crystal	symmetry	method	result
tetragonal HfNb₂Pd₅Pt₄	I4/mmm	DFT-r2SCAN	resistivity times mean free path along worst axis 27.4 ×10⁻¹⁶ Ω m²
tetragonal Ni₁₂Ge₃Sb	P4/mmm	DFT-r2SCAN	resistivity times mean free path along worst axis 43.2 ×10⁻¹⁶ Ω m²
monoclinic La₃IrAu₂	C2/m	DFT-r2SCAN	resistivity times mean free path along worst axis 23.6 ×10⁻¹⁶ Ω m²
orthorhombic ordered SrMg₀.₅Zn₁.₅	Fmmm	DFT-r2SCAN	resistivity times mean free path along worst axis 16.3 ×10⁻¹⁶ Ω m²
monoclinic Sr₃Ni₂As₄	C2/m	DFT-r2SCAN	resistivity times mean free path along worst axis 75.1 ×10⁻¹⁶ Ω m²
ZrMn3Pt12	P4/mmm	DFT-r2SCAN	resistivity times mean free path along worst axis 16.6 ×10⁻¹⁶ Ω m²; spin polarisation of current 9 %
tetragonal Pd₉SnSb₂	P4/mmm	DFT-r2SCAN	resistivity times mean free path along worst axis 24.0 ×10⁻¹⁶ Ω m²
hexagonal Zr₃PdAl₃Si₂	P6̄2m	DFT-r2SCAN	resistivity times mean free path along worst axis 23.1 ×10⁻¹⁶ Ω m²; spin polarisation of current 11 %